Simulation summary

r²SCAN+rVV10 predicts that CaBi3 (P-1, No. 2) has an interband ε2 (0.5 eV) of 42, an interband ε2 (0.75 eV) of 34, an interband ε2 (1 eV) of 36, an interband ε2 (1.25 eV) of 35, an interband ε2 (1.5 eV) of 31 and an interband ε2 (2 eV) of 28.
r2SCAN meta-GGA gives Sr5Nb2O10 (C2, No. 5) a volume of 14.8 Å³/atom.
r²SCAN+U predicts that Ca2BiMnO6 (Cmc21, No. 36) (evaluated at temperature T = 300 K) has a frequency below which heat is carried (50%) of 43 cm-1 and a frequency below which heat is carried (90%) of 325 cm-1.
r²SCAN+U gives Hf2TiO5 (Pca21, No. 29) a density of 8.54 g/cm³.
r2SCAN meta-GGA predicts that the (10-13) surface of CaInSn (P63mc) has a surface energy of 0.52 J/m2.
HSE06 hybrid DFT gives Bi2Sn2S5 (Pnma) a computed least direct gap of 1.32 eV.
r2SCAN meta-GGA predicts that BaAgIn2Ga (I4mm, No. 107) has a formation energy of -0.47 eV/atom.
r2SCAN meta-GGA gives TaNb2SiGe (Pmc21, No. 26) ((4+4) SL) a volume of 16.2 Å³/atom.
TASK gives the Ba2Sc2Sb2P (100) surface (I4/mmm, No. 139) (film thickness 12.3 Å) a work function of 2.13 eV.
r²SCAN+rVV10 with HSE06 band edges predicts that the SnS/InSe vdW heterojunction has an electron barrier from the lower sheet into the upper of 1.06 eV.
r2SCAN meta-GGA predicts that a neutral zinc-site vacancy in chalcopyrite-type ZnGeP2 (μ_Zn at the Zn-rich limit) has a formation energy of 3.19 eV.
HSE06 hybrid DFT gives copper on the boron site in BN (F-43m, No. 216) (1 out of 27) a computed widest gap near the Fermi level of 3.437 eV, a computed gap between filled and empty levels of 0.000 eV, a net spin moment of the cell of 2 μB and a largest spin moment on one atom of 0.692 μB. Measurements on undoped BN (cubic, F-43m) find a band gap of 6.4 eV.